{"formula": "Ag16Cd8IrSi7O32", "sg": "P1", "xc": "r2SCAN", "unit-cell volume (64 atoms) [Å³]": 874.2}
{"formula": "Sc3RuGa3Ge2", "sg": "P-62m", "xc": "HSE12s+SOC", "unit-cell volume (9 atoms) [Å³]": 156.4}